DFT results

r2SCAN+rVV10 gives Lu<sub>2</sub>O<sub>6</sub>S (I-42m) an enthalpy of formation of -2.90 eV atom⁻¹.

Experiment gives VOF2 (phase not stated) a density of 3.396 g/cm³ (293 K, pycnometry). DFT-r2SCAN gives VOF2 (Fdd2) a density of 2.63 g/cm^3 and a cohesive energy of 5.28 eV atom⁻¹.

DFT-r2SCAN predicts that scheelite HfGeO<sub>4</sub> has a static relative permittivity of 16.2.

PBE+D3(BJ) gives a sheet of Sc2SeTe2 (R-3m) (1 layer) a cleavage energy of 0.49 J m-2.

DFT-HSE06 gives CsClF<sub>2</sub> (Pnma) a static relative permittivity of 7.7.

DFT-PBE gives Mn<sub>2</sub>ZnSe<sub>4</sub> (I4<sub>1</sub>/amd) an average DOS within approximately ±0.4 eV of the Fermi level of 0.444 states/eV per atom, a spin polarization near the Fermi level of 60.60 % and a largest local magnetic moment (spin contribution) of 3.769 Bohr magnetons.

DFT-r2SCAN predicts that ScCl3 (Pm-3m) (remark: doubtful) has a directionally averaged hole effective mass (harmonic mean) of 1.668 m₀.

Boltzmann equation in r2SCAN gives SrGeOSe<sub>2</sub> (P2<sub>1</sub>2<sub>1</sub>2<sub>1</sub>) an isotropic average of the lattice thermal conductivity tensor at room temperature (Boltzmann transport, r2SCAN meta-GGA) of 1.06 W/m-K.

DFT-r2SCAN predicts that the (111) surface of CaAcPtGe (Amm2) has a specific surface energy of 0.78 J m-2.

DFT-r2SCAN gives CoV<sub>2</sub>H<sub>6</sub> (Immm) a maximum magnetic moment on an individual atom of 1.32 Bohr magnetons, a magnetisation μ<sub>0M</sub> of 0.00 T and an unsigned degree of spin polarisation at E<sub>F</sub> of 0.0 %.

PET-OMAD-S (machine-learned potential) predicts that W<sub>2</sub>Ti (I4/mmm) has a bulk modulus K of 207 GPa.

an independent-particle absorption spectrum (r2SCAN+rVV10, shifted to HSE06's gap) gives In<sub>2</sub>LiPS<sub>2</sub> (I-4m2) a birefringence Δn at 589 nm of 0.060, a real part of the complex refractive index at 589 nm of 2.70 and a theoretical absorption onset relative to the band gap of 0.06 eV.

DFT-PBE gives Sb<sub>2</sub>O<sub>3</sub> (P3<sub>2</sub>21) a magnetic moment per atom of 0.00 μ_B/atom.

G0W0 with the Bethe-Salpeter equation (from r2SCAN) gives LiSi<sub>2</sub>N<sub>3</sub> (Cmc2<sub>1</sub>) a G0W0-BSE energy of the first direct exciton of 7.24 eV and a theoretical exciton binding energy included in the optical gap of 0.64 eV.

r2SCAN+rVV10 gives AuAg<sub>3</sub>Cs<sub>4</sub>I<sub>8</sub> (Pm) a density of 5.33 g/cm^3, a formation energy ΔE<sub>cp</sub> relative to the most competing phases of 39 meV/atom and a cohesive energy of 2.74 eV atom⁻¹.

DFT-PBEsol predicts that MoTiN<sub>2</sub> (P-6m2) has an average DOS within approximately ±0.2 eV of the Fermi level of 0.347 states/eV per atom, an avg. Fermi velocity v<sub>F</sub> of 2.078 10⁵ m/s, a Hill-averaged shear modulus G<sub>H</sub> of 227.5 GPa, an isotropic Young's modulus in the Voigt–Reuss–Hill (VRH) scheme of 555.4 GPa, an elastic constant C<sub>11</sub> of 614.4 GPa and an elastic constant C<sub>12</sub> of 204.5 GPa.